{"compound": "rock-salt zirconium(IV) carbide", "method": "DFT (PBEsol)", "unit-cell volume [Å³]": 101.8, "number of formula units Z": 4}
{"compound": "CuMnTe4", "space_group": "P2/m", "method": "r²SCAN+rVV10", "unit-cell volume (6 atoms) [Å³]": 156.5, "volume per atom [Å³]": 26.09}
{"compound": "2H-silver nickel oxide", "space_group": "P63/mmc", "method": "DFT (PBE)", "unit-cell volume (Z = 2) [Å³]": 93.61, "volume per atom [Å³]": 11.70}
{"compound": "AlBN2", "space_group": "R3m", "method": "PW91", "unit-cell volume (hexagonal axes, Z = 3) [Å³]": 100.3}